| Compound | Space group | System | Theory | Remark | Mean magnitude of the group velocity on the Fermi surface [10⁵ m/s] |
|---|---|---|---|---|---|
| GaCoBa₂ | #160 | +1% [112̄0] uniaxial strain | LDA | doubtful | 2.232 |